AsGa6P3Sb2 (space group Cm, no. 8) by PET-MAD-S 1.6 (machine-learned potential) => aggregate compressional wave velocity V_P 4.925 km/s, polycrystalline transverse sound velocity 2.896 km/s, θ_D from elastic constants 334.6 K
C18H14FNO4 (space group P21) by r²SCAN+rVV10 shifted to the HSE06 gap => refractive index n (λ → ∞) 1.75, ion-clamped dielectric constant 3.05, refractive index at 589 nm 1.79, long-wavelength birefringence 0.240, optical anisotropy Δn (589 nm) 0.268, V-number 26
F8Ge2Zr (space group C2/m, no. 12) by rev-vdW-DF2 => harmonic average of the effective mass of holes over crystal directions 1.513 m₀
amorphous iron-cobalt-zirconium alloy (62 at.% Fe, 26 at.% Co and 12 at.% Zr) by r²SCAN (remark: a learned potential made the glass; some cells are partly ordered; this method failed its lab check) => lattice thermal conductivity κ_L at 300 K 0.83 W/(m K)
SrC3I (space group P21/m) by r²SCAN => bulk modulus 51 GPa
B4CY2 (space group Pbam, no. 55) by r²SCAN => computed bandgap 0.00 eV
HfO6RuSr2 (space group I4/m, no. 87) by PBEsol+DMFT at 600 K => DMFT magnetic-ion character of the band-edge states (lesser of the two edge values, 0 if there is no gap or a broad band defines it) 74 %
FeNb10Re (space group I4/mmm, no. 139) by PBEsol+SOC => average DOS within approximately ±0.4 eV of the Fermi level 0.993 states/eV per atom, maximum local spin moment 1.199 μB, maximum absolute site-resolved orbital moment m_orb 0.039 μB
NaO4Re (space group I41/amd, no. 141) by PBEsol => static k value 4.8
NSY2 (space group P63/mmc, no. 194) by r²SCAN => mean imaginary dielectric constant ε₂ due to interband transitions at wavelengths of 800 to 2500 nm 2.1
Sr6CaSn(BO3)6 (space group R-3), holes by HSE06 with spin–orbit coupling (remark: The holes are so heavy that they may hop rather than move in bands, which the calculation assumes) => S at carrier concentration 1e+18 cm⁻³ and T = 600 K 841 uV/K, S at carrier concentration 1e+19 cm⁻³ and T = 600 K 642 uV/K, S at carrier concentration 1e+20 cm⁻³ and T = 600 K 444 uV/K, S at carrier concentration 1e+21 cm⁻³ and T = 600 K 246 uV/K
B2O12Pb6W (space group Cmcm, no. 63) by r²SCAN+rVV10 => first-neighbor distance r(B–O) 1.37 Å, first-neighbor distance r(W–O) 1.78 Å, first-neighbor distance r(Pb–O) 2.18 Å
Mg2B2O5 (space group P-1), N on O's site, site 2i at 0.06 0.86 0.3 by HSE06 => E_CBM - E(1+/0) 7.09 eV, E(0/1−) - E_VBM 2.59 eV, E_CBM - E(0/1−) 4.59 eV
MgSb2Se4 (space group C2/m, no. 12), at 300 kelvin by r²SCAN+rVV10 => κ_L ∥ a (within one 100 nm grain) 1.1 W/(m K), b-axis lattice thermal conductivity of a single 100 nm grain 3.0 W/(m K), lattice thermal conductivity along the c axis within a single 100 nm grain 0.69 W/(m K)
AlCuGeS4 (space group I-4, no. 82), Sb-for-Ge substitution by r²SCAN with HSE06 band edges => emission FWHM at 300 K for electron capture in charge state +1 0.40 eV
O5PSnV (space group P-1, no. 2) by r²SCAN+U => magnetic moment 0.00 μB per atom
Cl10CoGd6 (space group P-1, no. 2) by r²SCAN+rVV10 and HSE06 => frequency of the strongest IR mode 212 cm^-1, integrated molar absorption coefficient of the strongest IR band 807 km/mol, sum of IR intensities 3337 km/mol, highest polar LO phonon frequency 273 cm^-1
ILaN (space group C2/m, no. 12) by r²SCAN+rVV10 => conduction-band effective mass 1.70 m₀
Cl8CsH2Ru (space group C2/m, no. 12) by r²SCAN+rVV10 => a-axis electron effective mass 1.8 m₀, electron effective mass m_e* along the b direction 4.3 m₀
Br6Fr2GdNa (space group Fm-3m, no. 225) by r²SCAN+rVV10 => hull distance 0.0 meV atom⁻¹, crystal density 5.08 g/cm³, energy of formation including the spin-orbit interaction -2.070 eV atom⁻¹
Cl6Fr4Mn (space group I4/mmm, no. 139), (110) surface, non-spin-polarized by r²SCAN+U+rVV10 => γ_surf 0.22 J m⁻²
Ga5ScZn (space group P4/mmm, no. 123) by r²SCAN => modulus of the zinc nuclear quadrupole coupling e²Qq/h 2.19 MHz, frequency of the uppermost Zn NQR line 0.657 MHz
FeGe3La (space group I4mm, no. 107), (001) surface, top layer 2 Ge, then Fe by r²SCAN => work function φ 4.24 eV
Fe7Si (space group I4/mmm, no. 139) by PBEsol => magnetic moment 1.69 μB per atom